DFT results

Q: What does SevenNet-0+D3(BJ) (machine-learned potential) give for ScCu2GaO4 [C2/m]?
A: The volume of the conventional unit cell (16 atoms) is 191.5 Å³.

Task: estimate the DFT (PBEsol) result for TiTaC$_{2}$ [R-3m].
Answer: volume of the conventional unit cell (hexagonal axes) 125.3 Å³, number of atoms in the cell 12 and volume per atom 10.44 Å³

Task: estimate the EAM (force field) result for Co$_{5}$Pd$_{4}$Ni [P3m1].
Answer: volume of the conventional unit cell 128.0 Å³ and number of formula units Z 1

Task: estimate the DFT (PBEsol) result for Ti$_{5}$Mn$_{4}$Ru [P4/mmm].
Answer: volume of the conventional unit cell 130.7 Å³, number of atoms in the cell 10 and volume per atom 13.07 Å³